We ran r2SCAN+rVV10 on NbReMo2Se8 (space group Pmm2, #25) and found that its longest distance from Nb to its first shell of neighbours is 2.568 Å.
When TaNb3As4Se4 (space group C2, #5) (at 5 GPa) is calculated with r2SCAN, the longest distance from Nb to its first shell of neighbours is 2.971 Å and the change in volume is -3.821 %.